Calculated properties

HSE06+BSE predicts that delafossite CuGaO₂ (space group #166) has a binding energy of the lowest direct exciton of 0.330 eV and a refractive index at 589 nm with excitons of 2.478. In experiments on CaWO4 (I41/a), the refractive index is 1.918 (scheelite, at 589 nm). HSE06+BSE predicts that calcium tungsten oxide (CaWO₄) (space group #88) has a binding energy of the lowest direct exciton of 1.438 eV, an energy of the lowest bright exciton of 4.026 eV and a refractive index at 589 nm with excitons of 2.083. HSE06+BSE gives Li₂SiF₆ (space group #162) a binding energy of the lowest direct exciton of 2.478 eV, an energy of the lowest bright exciton of 9.204 eV and a refractive index at 589 nm with excitons of 1.468. HSE06+BSE predicts that bismuth aluminum fluoride (BiAlF₆) (space group #148) has a binding energy of the lowest direct exciton of 1.538 eV, an energy of the lowest bright exciton of 5.552 eV, an onset of strong absorption (10 per μm) of 5.341 eV, a reflectance at 589 nm of 6.076 % and a refractive index at 589 nm of 1.654. G0W0+BSE predicts that potassium tantalum fluoride (KTaF₆) (space group #166) has a binding energy of the lowest direct exciton of 3.848 eV, an energy of the lowest bright exciton of 8.075 eV and a refractive index at 589 nm with excitons of 1.459. HSE06+BSE predicts that Si₂CN₄ (space group #41) (ε_biax = +1% in the (001) plane) has a binding energy of the lowest direct exciton of 1.441 eV and a refractive index at 589 nm with excitons of 1.881. HSE06+BSE gives SrSc2HfO6 (space group P-3m1) a binding energy of the lowest direct exciton of 0.736 eV, an energy of the lowest bright exciton of 4.141 eV and a refractive index at 589 nm with excitons of 2.026. When ZrSiO4 (I41/amd) is measured, the refractive index is 1.926 (zircon, at 589 nm, natural mineral). HSE06+BSE gives zircon (ZrSiO₄) a binding energy of the lowest direct exciton of 0.900 eV, an energy of the lowest bright exciton of 5.841 eV and a refractive index at 589 nm with excitons of 2.037.